{"compound": "Mg2Ge3O8", "space_group": "C2/m", "system": "hydrogen in an interstitial position, growth conditions most conducive to defect formation", "method": "r²SCAN with HSE06 band edges", "remark": "further charges may be stable", "defect formation energy with EF halfway between the VBM and CBM [eV]": 0.15}
{"compound": "In7As5S3", "space_group": "Cm", "method": "r²SCAN+rVV10", "a-axis lattice thermal conductivity at 300 K (r2SCAN, phonon BTE) [W/mK]": 4.86, "lattice thermal conductivity along the b axis at 300 K (BTE, r2SCAN) [W/mK]": 5.47, "lattice thermal conductivity along the c axis at 300 K (BTE, r2SCAN) [W/mK]": 2.25, "phonon MFP at 50% of cumulative κL at 300 K from the Boltzmann transport equation with r2SCAN [nm]": 115.6, "isotope-pure κph at T = 300 K, averaged over directions (BTE, r2SCAN) [W/mK]": 4.10, "4ph scattering rate Γ_4ph normalised by the total rate for heat-carrying modes at 300 K (BTE with r2SCAN force constants) [%]": 25.0}